compound	symmetry	theory	result
ZnH4O2BrCl	Cm	DFT-PBEsol	cell volume V 234.1 Å³; number of atoms in the cell 18; volume per atom 13.00 Å³
NaCoPtO<sub>4</sub>	Pnma, orthorhombic	DFT (r2SCAN)	cell volume 277.5 Å³; number of atoms in the cell 28
B1 lead sulfide	-	DFT (r2SCAN)	cell volume 213.3 Å³; number of atoms in the cell 8
Sr<sub>2</sub>PtGaGe<sub>2</sub>	P-6m2, hexagonal	r2SCAN+rVV10	volume of the unit cell (Z = 1) 146.4 Å³
TaWTi<sub>6</sub>C<sub>8</sub>	P2/m, monoclinic	rev-vdW-DF2	conventional cell volume (Z = 1) 164.1 Å³
TiRu<sub>7</sub>	Fm-3m, cubic	GFN1-xTB (tight binding)	unit cell volume (Z = 4) 453.8 Å³
B<sub>4</sub>Se<sub>4</sub>ClF<sub>3</sub>	Amm2, orthorhombic	r2SCAN+D3(BJ)	unit cell volume 525.7 Å³; number of atoms in the cell 24; volume per atom 21.91 Å³
Nb2SeS5	P-1	r2SCAN+rVV10	unit cell volume (16 atoms) 318.9 Å³
MgCdTe<sub>2</sub>	P-3m1, trigonal	r2SCAN+rVV10	volume of the conventional unit cell 108.1 Å³; number of formula units Z 1
C54-titanium disilicide	-	PBE0	unit-cell volume (24 atoms) 331.4 Å³
B2 CoFe	Pm-3m	TM	cell volume (2 atoms) 22.26 Å³; volume per atom 11.13 Å³
NaCO3	R-3c, rhombohedral	DFT-PBEsol	volume of the conventional unit cell (hexagonal axes, Z = 6) 383.1 Å³; volume per atom 12.77 Å³
ZnCdTa2O7	Imma	MACE-MPA-0 (machine-learned potential)	unit cell volume (Z = 4) 567.6 Å³
TaRh<sub>2</sub>	Cmcm, orthorhombic	DFT (r2SCAN)	conventional cell volume 180.5 Å³; number of atoms in the cell 12; volume per atom 15.05 Å³
MnSnGeO<sub>5</sub>	Pnma, orthorhombic	r2SCAN+U	unit cell volume 413.4 Å³; number of atoms in the cell 32; volume per atom 12.92 Å³
Ac<sub>8</sub>(AsO<sub>3</sub>)<sub>7</sub>(AsO<sub>4</sub>)	P1, triclinic	DFT (r2SCAN)	volume of the conventional unit cell 664.2 Å³; number of atoms in the cell 41